Calculated properties

Task: estimate the DFT-HSE06 result for a neutral Ga vacancy (site 1 of 3) in In4Ga3AlAs8 (Pm) (32-atom cell, from the pure elements) (remark: doubtful: it includes the strain energy of another functional's geometry).
Answer: formation enthalpy 4.19 eV